TPSS gives CaMgBi (I4/mmm, #139) (remark: doubtful: it includes the strain energy of another functional's geometry) a ΔHf of -0.64 eV atom⁻¹. r2SCAN gives Ba₈In₂Sn (C2/m, #12) a C44 of 12.1 GPa, a C55 of 5.4 GPa, a C66 of 11.5 GPa, a C15 of -3.6 GPa, a C25 of -1.7 GPa and a C35 of -1.0 GPa. r2SCAN shifted to the HSE06 gap gives K₂Sc₂TiS₆ (C2/m, #12) a refractive index n for 589 nm light polarised normal to (001) of 2.40, a refractive index along the a axis at 589 nm of 2.97 and a b-axis refractive index at 589 nm of 3.00. r2SCAN+rVV10 gives Pb3Bi2Po2S4 (R-3m) a density of states effective mass for electrons of 0.11 m_e, a conduction-band effective DOS at room temperature of 9.1e+17 cm⁻³, a CB1–CB2 separation of 0.74 eV, a mh* of 0.18 m_e, a hole DOS effective mass of 0.16 m_e and a NV (300 K) of 1.7e+18 cm⁻³. r2SCAN gives Mg₃TiAu₄ (Pmmm, #47) a ΔHf of -0.56 eV atom⁻¹. r2SCAN gives Sc₂Pd₃ (Cmcm, #63) a mean Bader effective charge QB of Sc of 1.61 e and a mean Bader effective charge QB of Pd of -1.07 e. r2SCAN+rVV10 gives RbBiO₃ (R3̄, #148) a crystallographic density Dx of 6.28 g/cm³, an energy above the convex hull of competing phases of -59 meV per atom and a cohesion energy of 3.67 eV atom⁻¹. r2SCAN predicts that ScMnB₄ (Pbam, #55) has an incompressibility of 219 GPa. r2SCAN predicts that ordered In₀.₅Ga₀.₅F₃ (R3̄, #148) has a crystallographic density Dx of 4.75 g/cm³, an energy above the convex hull of competing phases of -6 meV per atom and a cohesion energy of 4.14 eV atom⁻¹. HSE06 with spin–orbit coupling gives Al0.8125Ga0.1875N/GaN on AlN(0001) (remark: this method failed a lab check: barrier for holes) a ΔEv (Al₀.₈₁₂₅Ga₀.₁₈₇₅N relative to GaN) of -0.789 eV. r2SCAN+U predicts that Ni3OF5 (P1) has a C44 of 47.4 GPa, a C55 of 63.3 GPa, a C66 of 84.9 GPa, a C14 of 12.7 GPa, a C15 of 0.0 GPa and a C16 of -0.9 GPa. r2SCAN predicts that TaBe₂ (Fd3̄m, #227) has a reflectivity for light of wavelength 450 nm of 47 %, a reflectivity for light of wavelength 550 nm of 45 %, a reflectivity for light of wavelength 633 nm of 60 % and a reflectivity for light of wavelength 650 nm of 62 %. r2SCAN gives HfTi₂AlN (Cmcm, #63) (remark: metallic, and in good metals electrons carry most of the heat) a bulk/shear modulus ratio of 1.35, a speed of sound (longitudinal) of 6.59 km s⁻¹, a transverse sound velocity of 4.02 km s⁻¹, an average sound velocity of 4.44 km s⁻¹, a TD of 539 K and a minimum lattice contribution to the thermal conductivity of 1.4 W m-1 K-1. r2SCAN predicts that Sc₆CP₂Se₃ (C2/m, #12) has a 4p orbital population per Se atom (occupied states) of 4.8 and a Se 4p-band center vs. EF (occupied states) of -4.42 eV. r2SCAN gives Ni2PtSn6 (P-31m) a CIE 1976 lightness of 84, a CIELAB a* (+ red, − green) of -1, a b* (CIELAB color) of -1 and a metric chroma C*ab of 1. r2SCAN gives BaYNiS3 (Cmcm) a mean Bader effective charge QB of Ba of 1.48 e, a mean Bader effective charge QB of Y of 1.98 e, a mean Bader effective charge QB of Ni of 0.43 e and a mean Bader effective charge QB of S of -1.30 e. PBEsol+SOC predicts that SrIrPb (P4/nmm) (at 4 GPa) has a density of states within about 0.2 eV of the Fermi energy of 0.589 states/eV per atom. r2SCAN gives the (100) face of bismuth silicon oxide (Bi₁₂SiO₂₀) (I23, #197) (terminated by 2 O over Bi₂O₂, from the bulk band edges) a CBM depth below vacuum of 3.03 eV. r2SCAN+rVV10 predicts that amorphous Si60B40 oxide (remark: a learned potential made the glass) has a vibrational specific heat (harmonic, T = 500 K) of 1.05 J/g·K and a vibrational specific heat (harmonic, T = 600 K) of 1.13 J/g·K. r2SCAN predicts that BaGa3Al (I4mm) (remark: metallic, and in good metals electrons carry most of the heat) has an electronic thermal conductivity from the Wiedemann–Franz law at room temperature of 32 W m-1 K-1, a bulk/shear modulus ratio of 1.55, a speed of sound (longitudinal) of 4.28 km s⁻¹, a transverse sound velocity of 2.52 km s⁻¹, an average sound velocity of 2.79 km s⁻¹, a TD of 294 K and a minimum lattice contribution to the thermal conductivity of 0.65 W m-1 K-1. r2SCAN+rVV10 gives tetragonal Cu₂HgSiTe₄(110) covered by tetragonal RbN₃(112), coincidence cell 2 a work of separation (WoS) of 0.426 J/m^2, a shortest distance across the interface of 1.93 angstrom and an interfacial dipole energy of -1.63 eV. r2SCAN+rVV10 with dielectric-dependent hybrid r2SCAN band edges predicts that cubic InP(110) covered by tetragonal AlInAs₂(100) [zincblende (110)] (remark: not checked against measurements) has a ΔEv (AlInAs₂ relative to InP) of 0.22 eV and a ΔEc (AlInAs₂ relative to InP) of 0.28 eV. HSE06 predicts that Zr₂HgI₂Br₂ (C2/m, #12) (remark: doubtful: it relaxed to a cell whose proportions differ from the given one's by over 8%) has a calculated energy gap of 1.05 eV. r2SCAN+rVV10 predicts that VSI (P2₁/m, #11) has a product of resistivity and electron mean free path along the least favourable axis of 180 ×10⁻¹⁶ Ω m² and a current spin polarization of 100 %.